| crystal | space group | method | result |
|---|---|---|---|
| RbCu4Se3 | P4/mmm, #123 | r2SCAN meta-GGA | unit cell volume 161.1 Å³; number of atoms in the cell 8 |
| H2S (hydrogen sulphide) | Fmm2, #42 | HSE06 hybrid DFT | unit cell volume 255.6 Å³; number of formula units Z 4 |
| Hg2NpO4 | C2/c, #15 | r2SCAN+rVV10 | unit cell volume (Z = 4) 519.4 Å³ |
| Bi3O2Se3 | I4/mmm, #139 | r2SCAN+rVV10 | unit cell volume 721.9 Å³; number of atoms in the cell 32 |
| In2GaP2Sb | I4mm, #107 | DFT-LDA | unit cell volume 256.9 Å³; number of formula units Z 2 |
| TlNdSe2 | R-3m | r2SCAN+rVV10 | unit cell volume (hexagonal axes) 365.9 Å³; number of atoms in the cell 12; volume per atom 30.49 Å³ |
| RbSb2 | C2/m, #12 | r2SCAN+rVV10 | unit cell volume (Z = 4) 447.2 Å³ |
| CaCd4Te5 | I-4m2 | r2SCAN+rVV10 | unit cell volume 725.6 Å³; number of formula units Z 2 |